Computed values

Formula; Space group; Theory; Result
Fe₅GaAl₄; P4/mmm, No. 123; DFT (r2SCAN); magnetic moment 0.00 μB per formula unit
Cd2TeSe; P-4m2; r²SCAN+rVV10; total spin moment 0.00 μB per formula unit